Computed values

Crystal  Symmetry  Functional  Unit-cell volume [Å³]  Number of atoms in the cell  Volume per atom [Å³]
Ac2NaOsSe6  Fm-3m, cubic  r2SCAN  1022  40  25.55